First-principles data

r²SCAN+rVV10 with HSE06 band edges run on CaF₂(111) (fluorite type)/Cu₃Au(111) interface finished: electron barrier = 4.29 eV
PBEsol run on AgCu₂SbSe₄ (I4̄2m) finished: lowest optical phonon at the zone centre (negative if imaginary) = 33.25 cm⁻¹, mean lattice thermal conductivity at 300 K = 1.634 W/(m K), lattice thermal conductivity across the c axis at 300 K = 1.774 W/(m K), lattice thermal conductivity along the c axis at 300 K = 1.355 W/(m K), mean lattice thermal conductivity at 300 K with a single isotope of each element = 1.640 W/(m K)
r²SCAN+rVV10 with HSE06 band edges run on PrErH₂Cl₄ (P6̄m2), interstitial chlorine (Clᵢ), in equilibrium with the phases into which the crystal would decompose finished: formation energy with Fermi level at valence band top (charge +1) = 1.11 eV, formation energy with Fermi level at valence band top (charge -1) = 6.18 eV
DD-RSH-CAM run on Be₂GeSiP₄ (I4̄), arsenic replacing silicon (As_Si) finished: transition level above valence band (+1/0) = 1.53 eV, transition level below conduction band (+1/0) = 0.15 eV
r2SCAN run on Sc₅Zr₅As₆ (Amm2) finished: elastic constant (C44) = 71.3 GPa, elastic constant (C55) = 57.5 GPa, elastic constant (C66) = 56.7 GPa
r²SCAN+rVV10 run on P4/mmm FePt(001) on Fm-3m GeTe(100) (remark: this method failed a lab check: work of separation) finished: work of separation = 2.34 J/m²
r2SCAN run on La₂Pd₄InGa (P3̄m1), (0001) face, top layer La, then Pd and Ga finished: work function = 2.52 eV
r2SCAN run on NdTaO4 (P21/c) finished: bulk modulus = 153 GPa